Simulation summary

At the DFT (r2SCAN) level, Hf2Ta2Al3 [P6/mmm, #191] shows an absolute value of eQV_zz/h at the tantalum nucleus of 63.3 MHz, a highest ν_NQR(Ta) of 13.6 MHz, an EFG tensor eigenvalue V_zz for Al of -0.82 ×10²¹ V/m², an EFG asymmetry parameter η at the Al site of 0.97, an absolute value of eQV_zz/h at the aluminum nucleus of 2.90 MHz and a highest ν_NQR(Al) of 0.772 MHz.
According to DFT (r2SCAN), AgGa3Sn [P21/m, #11] has a CIE L* of 91, a CIE a* of 1, a CIELAB yellow-blue coordinate b* of 1 and a chroma (C*_ab) of 1.
At the DFT (r2SCAN) level, HfNiCuAl [F-43m, #216] shows a number of electrons in occupied 5d states per Hf atom of 3.4, an occupied Hf 5d band centre relative to E_F of -2.79 eV, a number of electrons in occupied 3d states per Ni atom of 8.8, an occupied Ni 3d band centre relative to E_F of -2.07 eV, a number of electrons in occupied 3d states per Cu atom of 9.7 and an occupied Cu 3d band centre relative to E_F of -3.72 eV.
At the r2SCAN+rVV10 level, Ca4As2Te [Fd-3m, #227] shows a linear pressure coefficient of E_g of -4.5 meV/GPa, a calculated volume deformation potential of the band gap a_V of 0.16 eV, a calculated change in the smallest direct energy gap per unit volumetric strain of 0.14 eV and a bulk modulus −V(∂P/∂V) of 36.2 GPa.
According to PBEsol+DMFT, Sc3FeO6 [R-3, #148] (remark: not the ground state) has a largest lasting magnetic moment of any d shell in the paramagnetic regime of 4.705 Bohr magnetons and a highest instantaneous on-site magnetic moment of the d electrons of 4.732 Bohr magnetons.
At the r2SCAN with HSE06 band edges level, F on the O site in ordered Mg0.5Hg0.5O [R-3m, #166] (equilibrated with the crystal's decomposition phases) shows a defect formation energy at mid-gap of 1.03 eV.
At the DFT (r2SCAN) level, NiRh2Pt6 [C2/m, #12] shows a magnetization M of 0.51 μ_B/atom.
According to DFT (r2SCAN), Hf4C2AsS [P-6m2] has a C11 of 319 GPa, a C12 of 92.6 GPa, a C13 of 119 GPa, a C33 of 340 GPa and a C44 of 152 GPa.
According to HSE06 with spin–orbit coupling, KLi2As [Pmmn] has an intrinsic electrical conductivity divided by the relaxation time at 900 K of 0.0013 ×10¹⁸ per Ω m s.
According to DFT (r2SCAN), WNi6Ga(100) surface [P4/mmm, #123] (WNi2Ga-terminated, with 4 Ni beneath and, on the other side, terminated by 4 Ni, with WNi2Ga beneath) has an avg. surface energy γ_s of 2.60 J m⁻² and a mean direction-averaged surface stress (tensile positive) of 3.2 N/m.
At the DFT-PBEsol level, HgBiSb [Cm, #8] shows a formation energy from the elements of 0.03 eV/atom.
At the r2SCAN+rVV10 level, Fe4TeSe3 [Amm2] shows a C11 of 69.3 GPa, a C12 of 25.2 GPa, a C13 of 12.7 GPa, a C22 of 67.9 GPa, a C23 of 12.7 GPa and a C33 of 27.7 GPa.
At the r2SCAN+rVV10 level, Ta2CTeS [P3m1, #156] shows an area-normalized exfoliation energy of 31.3 meV/Å², an E_exf per atom of 60 meV/atom, a monolayer density of states at the Fermi level of 0.21 per eV per atom, a single-layer band overlap of 0.32 eV and a vacuum level shift ΔE_vac across the layer of 1.48 eV.
According to hybrid DFT (HSE06), a random substitutional alloy of MgV1.5Cr0.5O4 [I41/a, #88] has a calculated energy band gap of 2.84 eV.
At the DFT (r2SCAN) level, AuIn2S [R-3m, #166] shows a Bader volume averaged over Au sites of 26.0 Å³, a Bader volume averaged over In sites of 18.5 Å³ and a Bader volume averaged over S sites of 24.4 Å³.
According to r2SCAN+U, Sr2CoMoO6 [C2/m, #12] has an average volume per atom of 12.4 Å³ per atom.